Calculated properties

Compound & Space group & System & Theory & Remark & Result & measured \\
\hline
monoclinic BiSr2PoO6 & P2_1/c & - & r²SCAN & - & worst-axis resistivity scaling figure of merit ρ0 × λ 35.2 ×10⁻¹⁶ Ω m² & - \\
monoclinic Nb-V-W compound Nb2V3W2 & C2/m & - & r²SCAN & - & worst-axis resistivity scaling figure of merit ρ0 × λ 8.81 ×10⁻¹⁶ Ω m² & - \\
tetragonal barium cobalt nickel arsenide (BaCoNiAs2) & I-4m2 & - & r²SCAN & - & atomic volume 19.9 Å³/atom & - \\
monoclinic SrMo2O16P4 & P2_1/c & (001) surface plane, O-terminated, with O, P and O beneath, from the bulk band edges & r²SCAN+U & - & surface ionisation energy 8.10 eV & - \\
Y3AgZn8 & R3m & - & r²SCAN & - & mean Bader charge on yttrium atoms 1.51 e; mean Bader charge on silver atoms -0.44 e; mean Bader charge on zinc atoms -0.51 e & - \\
amorphous Si0.55C0.45 (density 2.680 g/cm³) & - & - & r²SCAN+rVV10 & a learned potential made the glass & pressure in the simulation cell -9.0 GPa & - \\
orthorhombic Hf-Ir-Pt compound HfIrPt & Cmcm & - & r²SCAN & - & interband imaginary permittivity ε″ at 3 eV 17; interband imaginary permittivity ε″ at 5 eV 13 & - \\
Ge2Te3 & P-31m & - & optB86b-vdW & - & atomic volume 29.4 Å³/atom & - \\
C10H14O5 & P-1 & - & r²SCAN+rVV10 & - & hull distance 191 meV atom⁻¹; cohesive energy 4.68 eV per atom; density 1.44 g/cc & - \\
rhombohedral calcium molybdenum oxide (Ca3MoO6) & R-3 & - & r²SCANh & - & ion-clamped dielectric constant 3.81; wavenumber of the lowest optical phonon at the Γ point 113 cm-1; highest zone-centre phonon wavenumber with the longitudinal-optical (LO) correction 796 cm-1 & - \\
ordered inverse spinel SnMg2O4 & P4_122 & 1s core orbital of oxygen & HSE06 & - & VBM-referenced binding energy (BE) 526.47 eV & - \\
orthorhombic Ni3Pd2GeSi3 & Amm2 & (010) surface plane, 10.7 Å film & HSEsol & - & density of states within about 0.2 eV of the Fermi energy 0.266 states/eV per atom & - \\
cubic titanium cobalt boride (Ti3Co20B6) & Fm-3m & - & r²SCAN & - & maximum on-site magnetic moment 1.52 μB; saturation magnetisation μ_0M_s 0.96 T; magnitude of the spin polarization at the Fermi level 24 %; energy advantage of parallel spin alignment over the best alternative arrangement 62 meV per magnetic atom & Ti3Co20B6 (phase not stated): saturation moment per atom = 0.469 μB (4.2 K, at 1.8 T) \\
WSi2N4 on GaS & - & - & r²SCAN+rVV10 with HSE06 band edges & - & CBO (top layer − the bottom layer) 0.557 eV & - \\
monoclinic lithium calcium neptunium telluride (Li2CaNpTe4) & P2/m & - & r²SCAN+rVV10 & - & CBM effective mass 2.80 m0 & - \\
La2AuGaTe5 & Cmc21 & - & HSE06 & - & computed direct band gap 0.47 eV; computed energy gap including spin-orbit interaction 0.26 eV; computed Eg^dir (with SOC) 0.26 eV & - \\
zincblende BAs & - & diffusion of the Ge_B-Va_B complex, -2 charge state & HSE06 & - & 3D migration energy barrier Em 3.91 eV; highest saddle-point energy for solute jumps 1.91 eV & - \\
hexagonal Sc-Ni-Al compound Sc2Ni3Al & P6_3/mmc & - & r²SCAN & - & shortest Ni–Al bond length 2.45 Å; shortest Sc–Ni bond length 2.81 Å & - \\
polar orthorhombic HfO2 & Pca2_1 & Mg_Hf–Y_Hf pair & HSE06 & - & net magnetic moment of the defect with charge 0 1 μB; net magnetic moment of the defect with charge -1 0 μB; net magnetic moment of the defect with charge -3 0 μB & - \\
SnSe on MoSSe & - & - & r²SCAN+rVV10 & - & interlayer binding energy 20.8 meV/Å²; d_int 3.39 Å; interface dipole energy -0.0615 eV & - \\
cubic La-Mg-Cu-In compound LaMgCuIn & F-43m & - & r²SCAN & - & modulus of elasticity in shear 20.5 GPa; modulus of elasticity 54.9 GPa; ν 0.34; density 6.03 g/cc; hydrostatic bulk modulus 57.8 GPa; universal anisotropy factor AU 0.06 & - \\
tetragonal Y-Ta-Al compound YTaAl & P4/nmm & - & r²SCAN & - & Fermi-level DOS including spin-orbit effects 0.51 per eV per atom; cohesive energy including spin-orbit coupling 5.30 eV per atom & - \\
tetragonal Mn-Fe-Co-Ga compound MnFeCo6Ga4 & I4/mmm & - & r²SCAN & doubtful: it includes the strain energy of another functional's geometry & formation enthalpy -0.23 eV per atom & - \\
brannerite-type V2CdO6 & C2/m & Cd_i defect & HSE06 & - & E(+2/+1) - E_VBM 2.15 eV; E_CBM - E(+2/+1) 1.53 eV; E(+1/0) - E_VBM 2.56 eV; E_CBM - E(+1/0) 1.12 eV; E(0/−1) - E_VBM 3.19 eV; E_CBM - E(0/−1) 0.50 eV & - \\